Calculated properties

Rb2TeCl6 (rubidium hexachlorotellurate(IV)) (I4/m), (101)-oriented surface, film 11.8 angstroms in thickness / hybrid DFT (HSE06) / surface energy 0.05 J m⁻²
AlSb (aluminium antimonide) (P4_2/mnm), (110)-oriented surface, film 13.3 angstroms in thickness / DFT-LDA (remark: doubtful: it includes the strain energy of another functional's geometry) / surface energy 0.70 J m⁻²
Re2WHfN6 (C222_1), (023)-oriented surface / DFT (r2SCAN) (remark: may be polar) / surface energy 2.44 J m⁻²
BaS (Pm-3m), (110) surface, ending in BaS over BaS / r2SCAN+rVV10 / surface energy 0.70 J m⁻²
Sn2Nb2O7 (C2/m), (11-1) surface / DFT (r2SCAN) / surface energy 0.28 J m⁻²
Ca4P2Te (I-42d), (211)-oriented surface / r2SCAN+rVV10 / surface energy 0.86 J m⁻²
La2ZnAl (P4/mmm), (100) surface, ending in half a plane of ZnAl over 2 La / DFT (r2SCAN) / surface energy 1.10 J m⁻²
Nd2O3 (P-3m1), (10-11) surface / r2SCAN+rVV10 / surface energy 1.43 J m⁻²
TiGe (Pnma), (001)-oriented surface / DFT (PBEsol) / surface energy 1.50 J m⁻²
Ti5CN4 (I4/mmm), (110)-oriented surface, film 4.2 angstroms in thickness / DFT (PBEsol) / surface energy 1.69 J m⁻²
GaSi4As (P63mc), (11-20) surface / r2SCAN+rVV10 / surface energy 1.40 J m⁻²
InIrY4 (F-43m), (311)-oriented surface / DFT (r2SCAN) / surface energy 1.21 J m⁻²